Simulation summary

Within GGA-PBEsol, N2VZr [P-3m1] is found to have a unit-cell volume (4 atoms) of 41.14 Å³.

Within GGA-PBEsol, titanium orthosilicate (TiSiO4) [P63mc] is found to have a unit-cell volume of 246.4 Å³ and a number of atoms in the cell of 12.